First-principles data

When Ti4Co2AgIn4 [P2/m] is calculated with r2SCAN meta-GGA, the lattice constant a is 7.238 Å, the lattice constant b is 3.082 Å, the lattice constant c is 8.686 Å, the density is 7.528 g/cm³, the mean distance to the nearest neighbour is 2.581 Å and the β of the conventional cell is 93.87 °.
When a neutral N-site vacancy (site 3 of 5) in scandium indium gallium nitride Sc$_2$In$_2$GaN$_5$ [No. 160] (30 atoms/cell) is calculated with r2SCAN meta-GGA, the computed widest gap near the Fermi level is 1.709 eV and the computed gap between filled and empty levels is 0.000 eV.
We ran r2SCAN meta-GGA on ThFeAsN [No. 129] and found that its highest phonon frequency is 669 cm-1, its highest longitudinal phonon frequency at gamma is 609 cm-1, its mean phonon frequency is 233 cm-1, its Debye temperature of the mean phonon frequency is 447 K and its zero point energy is 43.3 meV/atom.
We ran r2SCAN meta-GGA on GaAl$_3$As$_2$Sb$_2$ [No. 156] (remark: doubtful: differences from other cells or methods may come from unequal k-meshes, smearings or other settings) and found that its lowest optical phonon at the zone centre (negative if imaginary) is 44.93 cm⁻¹.
When DyCr$_4$Al$_8$ intermetallic [No. 139] is calculated with r2SCAN meta-GGA, the mean on site force constant (Dy) is 103 N/m, the mean on site force constant (Cr) is 160 N/m and the mean on site force constant (Al) is 117 N/m.
We ran PET-MAD-S 1.6 (machine-learned potential) on AlGaSSe2 [Cc] and found that its energy of formation is -0.92 eV per atom.
When Cl on the O site in scandium oxysulphide [No. 194] (at the chemical potential limit most favorable to the defect) is calculated with r²SCAN with HSE06 band edges (remark: further charges may be stable), the formation energy with Fermi level in mid gap is 2.02 eV.
We ran r²SCAN shifted to the HSE06 gap on the potassium lithium chromium oxide KLiCrO$_4$ [No. 33] and found that its refractive index at long wavelengths is 1.85, its electronic permittivity is 3.44, its refractive index at 589 nm is 1.91, its birefringence at long wavelengths is 0.007, its birefringence at 589 nm is 0.008 and its Abbe number is 19.
When F-43m BeTe(110) on P42/mnm SnO2(100) is calculated with r²SCAN+rVV10, the work of separation is 1.12 J/m², the shortest distance across is 1.48 Å and the interface dipole is -0.669 eV.
We ran r2SCAN meta-GGA on Cu3Au2Zn4 [C2/m] and found that its energy of formation is -0.15 eV per atom.
We ran DFT-LDA on rock-salt calcium monoselenide [No. 225] and found that its static permittivity is 11.8. Experiment gives it a static permittivity of 7.8.
When Ca$_3$Au$_2$ intermetallic [No. 127] is calculated with r2SCAN meta-GGA (remark: metallic, and in good metals electrons carry most of the heat), the bulk over shear modulus is 2.59, the longitudinal sound speed is 3.31 km/s, the transverse sound speed is 1.67 km/s, the mean sound speed is 1.88 km/s, the Debye temperature is 186 K and the minimum lattice thermal conductivity is 0.41 W/(m K).
When CaMgPH [No. 166] (+2% biaxial strain parallel to (0001)) is calculated with PET-MAD-S 1.6 (machine-learned potential), the volume is 19.0 Å³ per atom.
When a (010) film of La6Ag5Al (about 8 Å thick ({110} on the underlying cubic axes), with Mg for the outermost Ag) is calculated with r2SCAN meta-GGA (remark: doubtful), the density of states within about 0.2 eV of the Fermi level is 1.151 states/eV per atom.
We ran HSE06 hybrid DFT on the zirconium platinum silicide ZrPt$_2$Si$_2$ [No. 129] and found that its computed band gap is 0.00 eV.
We ran r2SCAN meta-GGA on the 1s core orbital of boron in GdRh$_2$B$_2$C [No. 139] (reference: ZrB2, in space group 191) and found that its binding energy from the Fermi level is 187.46 eV, its binding energy shift is -0.44 eV, its initial state part of the shift is -0.46 eV and its screening part of the shift is 0.02 eV.